[optB88-vdW] Fe2 Ni1 Pb1 in F-43m: unit cell volume = 230.3 Å³, number of atoms in the cell = 16